crystal	space group	theory	strongest infrared line [cm-1]	strongest infrared line's intensity [km/mol]	total infrared intensity [km/mol]	highest polar longitudinal frequency [cm-1]
cubic Co2S4Zn	Fd-3m	r2SCAN	391	123	302	393